{"compound": "Np3Rh4P4", "space_group": "Immm", "method": "r²SCAN", "magnetisation μ0M [T]": 0.24, "degree of spin polarisation at the Fermi energy [%]": 8}
{"compound": "Cd1 Cu1 F6", "space_group": "R-3", "method": "r²SCAN", "magnetisation μ0M [T]": 0.11, "degree of spin polarisation at the Fermi energy [%]": 100}
{"compound": "Hf3 Mn2 Zn1", "space_group": "P4/mmm", "method": "r²SCAN", "magnetisation μ0M [T]": 0.41, "degree of spin polarisation at the Fermi energy [%]": -51}
{"compound": "MgNi11", "space_group": "C2/m", "method": "r²SCAN", "magnetisation μ0M [T]": 0.63, "degree of spin polarisation at the Fermi energy [%]": -66}
{"compound": "Cu1 Pd2 Pt3", "space_group": "P-3m1", "method": "r²SCAN", "magnetisation μ0M [T]": 0.14, "degree of spin polarisation at the Fermi energy [%]": -25}
{"compound": "Fe3 Mo1", "space_group": "Fm-3m", "method": "r²SCAN", "magnetisation μ0M [T]": 1.55, "degree of spin polarisation at the Fermi energy [%]": 40}
{"compound": "CeHIBr", "space_group": "P-3m1", "method": "r2SCAN+rVV10", "magnetisation μ0M [T]": 0.11}
{"compound": "Hf1 Sn4 V1", "space_group": "I4/mcm", "method": "r²SCAN", "magnetisation μ0M [T]": 0.081, "degree of spin polarisation at the Fermi energy [%]": -62}
{"compound": "ordered Ti₃In₀.₅Al₀.₅", "space_group": "P-6m2", "method": "r²SCAN", "magnetisation μ0M [T]": 0.003, "degree of spin polarisation at the Fermi energy [%]": -1}
{"compound": "Ce1 Pu1 Rb2 Se4", "space_group": "P2/m", "method": "r2SCAN+rVV10", "magnetisation μ0M [T]": 0.27}
{"compound": "MgFe11O18", "space_group": "P1", "method": "r2SCAN+U", "magnetisation μ0M [T]": 0.15}
{"compound": "Ce1 Na4 Sc3 Se8", "space_group": "R-3m", "method": "r²SCAN", "magnetisation μ0M [T]": 0.030}
{"compound": "Ag2 Co1 F6", "space_group": "P4₂/mnm", "method": "r2SCAN+U", "magnetisation μ0M [T]": 0.28, "degree of spin polarisation at the Fermi energy [%]": 100}
{"compound": "Cu2ZnO4", "space_group": "Fd-3m", "method": "r²SCAN", "magnetisation μ0M [T]": 0.66}
{"compound": "Cu1 K2 Mn1 Se4", "space_group": "Fddd", "method": "r2SCAN+rVV10", "magnetisation μ0M [T]": 0.11, "degree of spin polarisation at the Fermi energy [%]": 100}
{"compound": "Ca1 Ge1 Sc1", "space_group": "P4/nmm", "method": "r²SCAN", "magnetisation μ0M [T]": 0.16, "degree of spin polarisation at the Fermi energy [%]": 98}
{"compound": "lithium hexafluoromanganate(IV) (Li₂MnF₆)", "space_group": "P-3m1", "method": "r2SCAN+U", "magnetisation μ0M [T]": 0.39}
{"compound": "Ba1 La2 Mg1", "space_group": "P4mm", "method": "r²SCAN", "magnetisation μ0M [T]": 0.061, "degree of spin polarisation at the Fermi energy [%]": 3}
{"compound": "Ba2 Ni1 O6 Tc1", "space_group": "R-3m", "method": "r2SCAN+U", "magnetisation μ0M [T]": 0.26}
{"compound": "As2 Co2 Y1", "space_group": "P4/nmm", "method": "r²SCAN", "magnetisation μ0M [T]": 0.12, "degree of spin polarisation at the Fermi energy [%]": -6}
{"compound": "Co1 Fe1 Pt3", "space_group": "P2₁/m", "method": "r²SCAN", "magnetisation μ0M [T]": 1.07, "degree of spin polarisation at the Fermi energy [%]": -22}
{"compound": "Fr3P2", "space_group": "C2/c", "method": "r2SCAN+rVV10", "magnetisation μ0M [T]": 0.059, "degree of spin polarisation at the Fermi energy [%]": -100}
{"compound": "Ce1 K1 Te4", "space_group": "P4/nbm", "method": "r2SCAN+rVV10", "magnetisation μ0M [T]": 0.056}
{"compound": "Ba4 O6 Rh1", "space_group": "I4/mmm", "method": "r²SCAN", "magnetisation μ0M [T]": 0.065, "degree of spin polarisation at the Fermi energy [%]": -83}